- VSb2 (No. 140), under biaxial strain of -2% in the (110) plane: HISS lowest zone-center optical phonon frequency (negative if imaginary) 127.8 cm^-1
- Lu2Pt5Si2 (No. 123): DFT-HSE06 lowest zone-center optical phonon frequency (negative if imaginary) 72.26 cm^-1
- VRuNi2 (No. 123): DFT-HSE06 lowest zone-center optical phonon frequency (negative if imaginary) 137.7 cm^-1
- cubic TiAl3, under +3% shear between [110] and [001]: DFT-r2SCAN lowest zone-center optical phonon frequency (negative if imaginary) 268.1 cm^-1
- Zr3Ti3Ge2As (No. 189), under biaxial strain of -1% in the (0001) plane: PET-MAD-S 1.6 (machine-learned potential) lowest zone-center optical phonon frequency (negative if imaginary) 126.0 cm^-1
- Ca4Bi6O13 (No. 38), 15 GPa: DFT-PBEsol lowest zone-center optical phonon frequency (negative if imaginary) 57.38 cm^-1
- InGa6P4Sb3 (No. 8), with the lattice vectors of InGa6As4Sb3: DFT-r2SCAN lowest zone-center optical phonon frequency (negative if imaginary) 43.85 cm^-1
- Pb3Sn2Se4Te (No. 160), under +6.75% shear between [0001] and [1-100]: PET-MAD-S 1.6 (machine-learned potential) lowest zone-center optical phonon frequency (negative if imaginary) 25.69 cm^-1
- Cs2CuPbF6 (Fm-3m): DFT-r2SCAN (remark: doubtful: the result may have an error that comes from the set-up or the analysis) lowest zone-center optical phonon frequency (negative if imaginary) -1029 cm^-1
- P3O4Br (No. 123): PBEsol+D3 lowest zone-center optical phonon frequency (negative if imaginary) -367.5 cm^-1
- Sc2Zr2CoNiZn2 (I4mm), at 4 GPa: PET-OMat-S (machine-learned potential) lowest zone-center optical phonon frequency (negative if imaginary) 87.37 cm^-1
- ZrPdSi (No. 189): SG4 lowest zone-center optical phonon frequency (negative if imaginary) 100.3 cm^-1